DFT results

PET-OMAD-S (machine-learned potential) run on Ba4SrZn5 (P4/mmm, tetragonal) finished: conventional cell volume = 310.7 Å³, number of formula units Z = 1, volume per atom = 31.07 Å³
PET-OMat-S (machine-learned potential) run on KRhS2 (R-3m) finished: conventional cell volume (hexagonal axes, Z = 3) = 287.8 Å³
DFT-r2SCAN run on Ba2TaO4 (I4/mmm) finished: conventional cell volume (Z = 2) = 224.1 Å³
DFT-r2SCAN run on ScAgTe2 (P-3m1) finished: conventional cell volume = 106.1 Å³, number of atoms in the cell = 4, volume per atom = 26.52 Å³
DFT-r2SCAN run on V2C (Pnnm, orthorhombic) finished: conventional cell volume (Z = 2) = 64.56 Å³, volume per atom = 10.76 Å³
DFT-HSE06 run on Co5Al3 (Im-3m, cubic) finished: conventional cell volume = 191.0 Å³, number of formula units Z = 2
optPBE-vdW run on Hf4Pd2Ag5Au (I4mm, tetragonal) finished: conventional cell volume (24 atoms) = 442.1 Å³, volume per atom = 18.42 Å³
DFT-r2SCAN run on Al2NP (R-3m, rhombohedral) finished: conventional cell volume (hexagonal axes, 12 atoms) = 142.0 Å³
PET-OMAD-S (machine-learned potential) run on Sc2Al2AsS3 (Imm2, orthorhombic) finished: conventional cell volume = 284.0 Å³, number of atoms in the cell = 16, volume per atom = 17.75 Å³
PET-MAD-S 1.6 (machine-learned potential) run on KO2Cl (Cmcm, orthorhombic) finished: conventional cell volume = 283.7 Å³, number of formula units Z = 4
DFT-r2SCAN run on Nb5VCoAg (Pmm2, orthorhombic) finished: conventional cell volume = 131.1 Å³, number of formula units Z = 1, volume per atom = 16.39 Å³
DFT-r2SCAN run on Tb3Ga2 (I4/mcm, tetragonal) finished: conventional cell volume (Z = 16) = 2018 Å³